orthorhombic YF3 (010)/cubic TaC (100) stack by r2SCAN+rVV10 (remark: this method missed its lab check) → out-of-plane static dielectric constant of the film 8.95
P-3m1 Mg(OH)2(0001) on monolayer MoS2 by r2SCAN+rVV10 (remark: this method missed its lab check) → out-of-plane static dielectric constant of the film 4.05
cubic ZrO2 (110) (distorted by relaxation)/cubic RuAl (110) stack by r2SCAN+rVV10 (remark: it rests on a soft mode; this method missed its lab check) → out-of-plane static dielectric constant of the film 31.2